First-principles data

- Pb5SnO8 (space group P2/m), light: 450, lifetime: 1, gap: HSE06, bands: semilocal: AMSET (on r²SCAN's bands) electron mobility in the cell 33.4 cm²/(V s), hole drift mobility in the PV cell 6.2 cm²/(V s)